Computed values

| Crystal | Space group | Theory | Cell volume V [Å³] | Number of formula units Z |
|---|---|---|---|---|
| cubic RbSrMg4 | F-43m | PET-OMAD-S (machine-learned potential) | 786.1 | 4 |